With r2SCAN, we obtain for a substitutional Ba impurity at the La site in double perovskite MgLa2ZrO6 (1-in-8 replacement) a cell spin magnetic moment of 1 μ_B and a largest single-site spin moment (m_max) of 0.256 μ_B.
With PBEsol, we obtain for Sn substituting for Bi in Mg2ScBiO6 (R3) (1 in 4) a cell spin magnetic moment of 1 μ_B and a largest single-site spin moment (m_max) of 0.128 μ_B.
Calculations on Sb substituting for Te (site 2 of 3) in Cd2Zn2SeTe3 (P3m1) (1 in 12) with r2SCAN (remark: doubtful: the moment doesn't fit the electron count, so bands are partly filled on this k-mesh) yield a cell spin magnetic moment of 0.556 μ_B and a largest single-site spin moment (m_max) of 0.138 μ_B.
With r2SCAN, we obtain for Hf substituting for Pb in rock-salt PbSe (Fm-3m) (6.25% Hf) (remark: doubtful: the moment doesn't fit the electron count, so bands are partly filled on this k-mesh) a cell spin magnetic moment of 0.987 μ_B and a largest single-site spin moment (m_max) of 0.102 μ_B.
Calculations on a substitutional vanadium impurity at the W site in WO3 (Pbcm) (1-in-8 replacement) with vdW-DF2 (remark: doubtful: the moment doesn't fit the electron count, so bands are partly filled on this k-mesh) yield a cell spin magnetic moment of 0.627 μ_B and a largest single-site spin moment (m_max) of 0.055 μ_B.
With r2SCAN+D3(BJ), we obtain for a substitutional Hg impurity at the Ga site (site 4 of 6) in Ga6Se5S (P3m1) (1-in-24 replacement) (remark: doubtful) a cell spin magnetic moment of 0.137 μ_B and a largest single-site spin moment (m_max) of 0.011 μ_B.
Calculations on a substitutional Te impurity at the N site in 3R β-CuCNS (1-in-13 replacement) with mTASK yield a cell spin magnetic moment of 1 μ_B and a largest single-site spin moment (m_max) of 0.466 μ_B.
With HSE06, we obtain for a substitutional Ru impurity at the Fe site in jacobsite (MnFe2O4) (1-in-8 replacement) (remark: doubtful) a cell spin magnetic moment of 50 μ_B and a largest single-site spin moment (m_max) of 4.555 μ_B.
With r2SCAN+D3(BJ), we obtain for neutral interstitial C in SnGe2C (P-6m2) (supercell of 32 atoms) (remark: doubtful: the moment doesn't fit the electron count, so bands are partly filled on this k-mesh) a cell spin magnetic moment of 0.912 μ_B and a largest single-site spin moment (m_max) of 0.214 μ_B.
Calculations on the neutral As vacancy (next to 2 Al and 2 In) in InGa2AlAs4 (Pmm2) (supercell of 32 atoms) with PBEsol (remark: doubtful: the moment doesn't fit the electron count, so bands are partly filled on this k-mesh) yield a cell spin magnetic moment of 0.704 μ_B and a largest single-site spin moment (m_max) of 0.069 μ_B.
With r2SCAN+D4, we obtain for a substitutional Te impurity at the I site (3-fold site) in Cs2Li3I5 (C2/m) (6.67% Te substitution) a cell spin magnetic moment of 1 μ_B and a largest single-site spin moment (m_max) of 0.515 μ_B.
Calculations on a substitutional W impurity at the Lu site (site 2 of 2) in Lu2SiO5 (P21/c) (1-in-8 replacement) with mBEEF yield a cell spin magnetic moment of 3 μ_B and a largest single-site spin moment (m_max) of 2.272 μ_B.
With PBEsol, we obtain for a substitutional Fe impurity at the Cu site in chalcopyrite CuAlSe2 (1-in-8 replacement) a cell spin magnetic moment of 3.002 μ_B and a largest single-site spin moment (m_max) of 2.579 μ_B.
With PBEsol, we obtain for the neutral Zn vacancy in Mg2CdZnO4 (P-4m2) (supercell of 32 atoms) a cell spin magnetic moment of 2 μ_B and a largest single-site spin moment (m_max) of 0.390 μ_B.
With GAM, we obtain for a substitutional As impurity at the S site (next to 3 Cr and 1 In) in CuInCr4S8 (F-43m) (1-in-16 replacement) a cell spin magnetic moment of 23 μ_B and a largest single-site spin moment (m_max) of 3.231 μ_B.
Calculations on Ir substituting for Ni in BaCo3NiO8 (R-3m) (1 in 4) with r2SCAN yield a cell spin magnetic moment of 5 μ_B and a largest single-site spin moment (m_max) of 0.645 μ_B.
Calculations on a substitutional As impurity at the Mg site (site 1 of 2) in Mg3V2O8 (Cmce) (1-in-6 replacement) with PBEsol yield a cell spin magnetic moment of 1 μ_B and a largest single-site spin moment (m_max) of 0.319 μ_B.
With r2SCAN, we obtain for a substitutional Mn impurity at the Cu site in α-CuInSe2 (1-in-8 replacement) (remark: doubtful: the moment doesn't fit the electron count, so bands are partly filled on this k-mesh) a cell spin magnetic moment of 4.831 μ_B and a largest single-site spin moment (m_max) of 4.324 μ_B.
With optB88-vdW, we obtain for the neutral O vacancy in scheelite ScVO4 (supercell of 24 atoms) a cell spin magnetic moment of 2 μ_B and a largest single-site spin moment (m_max) of 0.902 μ_B.
Calculations on the neutral As vacancy (3-fold site) in Ba3Au2Zn2As4 (P-3m1) (supercell of 33 atoms) with PBEsol (remark: doubtful) yield a cell spin magnetic moment of 0.333 μ_B and a largest single-site spin moment (m_max) of 0.018 μ_B.
With r2SCAN+D4, we obtain for the neutral Zn vacancy (site 2 of 3) in CdZn5O6 (C222) (supercell of 24 atoms) a cell spin magnetic moment of 1.986 μ_B and a largest single-site spin moment (m_max) of 0.401 μ_B.
With PBEsol, we obtain for the neutral Sr vacancy in Sr2MnWO6 (P21/c) (supercell of 40 atoms) (remark: not the ground state) a cell spin magnetic moment of 18 μ_B and a largest single-site spin moment (m_max) of 3.905 μ_B.
With LDA, we obtain for a substitutional Mn impurity at the Ge site (site 2 of 3) in CaGeO3 wollastonite (P-1) (1-in-6 replacement) a cell spin magnetic moment of 3 μ_B and a largest single-site spin moment (m_max) of 2.700 μ_B.
Calculations on a substitutional Co impurity at the Cr site in Na2ScCrO4 (P2/m) (1-in-4 replacement) with r2SCAN+rVV10 yield a cell spin magnetic moment of 13 μ_B and a largest single-site spin moment (m_max) of 3.057 μ_B.
Calculations on Sb substituting for Si in Mg2SiO4 (Cmc21) (1 in 6) with LDA (remark: doubtful: the moment doesn't fit the electron count, so bands are partly filled on this k-mesh) yield a cell spin magnetic moment of 0.889 μ_B and a largest single-site spin moment (m_max) of 0.208 μ_B.
Calculations on the neutral Pd vacancy in Pd2OCl2 (I41/amd) (supercell of 30 atoms) with PBEsol (remark: doubtful: the moment doesn't fit the electron count, so bands are partly filled on this k-mesh) yield a cell spin magnetic moment of 1.766 μ_B and a largest single-site spin moment (m_max) of 0.307 μ_B.
Calculations on the neutral O vacancy (next to 1 V and 1 W) in VNbW2O10 (P4mm) (supercell of 28 atoms) with r2SCAN (remark: doubtful: the moment doesn't fit the electron count, so bands are partly filled on this k-mesh) yield a cell spin magnetic moment of 2.293 μ_B and a largest single-site spin moment (m_max) of 1.753 μ_B.
With HSE06+D3(BJ), we obtain for P substituting for Se (site 3 of 7) in Ga5Al3Se7S (P3m1) (14.3% P) (remark: doubtful) a cell spin magnetic moment of 0.125 μ_B and a largest single-site spin moment (m_max) of 0.063 μ_B.
Calculations on a substitutional Cl impurity at the O site (site 1 of 2) in NaCoNi2O6 (C2/m) (1-in-30 replacement) with PBEsol yield a cell spin magnetic moment of 1 μ_B and a largest single-site spin moment (m_max) of 0.601 μ_B.
Calculations on a substitutional Ge impurity at the Al site in ScAlO3 perovskite (Pnma) (25% Ge substitution) with PBEsol (remark: doubtful) yield a cell spin magnetic moment of 0.301 μ_B and a largest single-site spin moment (m_max) of 0.080 μ_B.
With r2SCAN+D3(BJ), we obtain for a substitutional Sr impurity at the Y site in CaY2O4 (Cmcm) (1-in-8 replacement) a cell spin magnetic moment of 1 μ_B and a largest single-site spin moment (m_max) of 0.486 μ_B.
With PBEsol, we obtain for a substitutional Zn impurity at the Tl site in Tl2CrFeF6 (I4/mmm) (1-in-6 replacement) a cell spin magnetic moment of 23.03 μ_B and a largest single-site spin moment (m_max) of 3.270 μ_B.